DFT results

At the r²SCAN level, triclinic HfZr<sub>3</sub>O<sub>8</sub> (P-1) shows a mean ε<sub>∞</sub> of 4.80, an orientationally averaged static dielectric constant ε(0) of 19.1, an average polar optical phonon (POP) energy of 83 meV and a mean energy of the phonon modes ⟨E<sub>ph</sub>⟩ of 47 meV. According to r²SCAN, AgSn2(PO4)3 (R-3c) has a mean ε<sub>∞</sub> of 2.81. At the r²SCAN level, tetragonal Cu<sub>2</sub>InGaS<sub>4</sub> (I-42m) shows a mean ε<sub>∞</sub> of 7.91. At the r²SCAN level, monoclinic SrTa<sub>2</sub>V<sub>2</sub>O<sub>11</sub> (Cm) shows a mean ε<sub>∞</sub> of 4.18. According to r²SCAN, rhombohedral HgCd<sub>2</sub>O<sub>3</sub> (R-3m) has a mean ε<sub>∞</sub> of 5.72. At the r2SCAN+rVV10 and r2SCAN level, tetragonal C<sub>2</sub>H<sub>12</sub>N<sub>6</sub>O<sub>8</sub>S<sub>2</sub>Zn (I-42d) shows a mean ε<sub>∞</sub> of 2.35. Experiment gives TiS2 (P-3m1) an electronic permittivity of 13.7 (in the basal plane, infrared reflectivity). At the r2SCAN+rVV10 and r2SCAN level, 1T-titanium disulfide (P-3m1) shows a mean ε<sub>∞</sub> of 16.10.